{"compound": "MgZnO₂", "space_group": "Cmmm", "method": "PET-OMAD-S (machine-learned potential)", "unit cell volume [Å³]": 198.2, "number of formula units Z": 4}
{"compound": "Cs₄Pa₃UO₁₂", "space_group": "Im3̄m", "method": "r2SCAN meta-GGA", "unit cell volume [Å³]": 690.4, "number of atoms in the cell": 40}
{"compound": "Sc₆N₅H", "space_group": "C2/m", "method": "r2SCAN meta-GGA", "unit cell volume [Å³]": 275.3, "number of atoms in the cell": 24}
{"compound": "LaPt₅", "space_group": "P6/mmm", "method": "CHGNet 0.3.0 (machine-learned potential)", "unit cell volume (6 atoms) [Å³]": 115.0}